Computed values

Q: What does r²SCAN give for zinc scandium tin oxide (ZnSc2SnO6) (R3, no. 146)?
A: The cell volume V (hexagonal axes) is 350.3 Å³, the number of formula units Z is 3 and the volume per atom is 11.68 Å³.

Task: estimate the PET-OMAD-S (machine-learned potential) result for epsilon-Ag3Sn.
Answer: unit cell volume 144.8 Å³ and number of atoms in the cell 8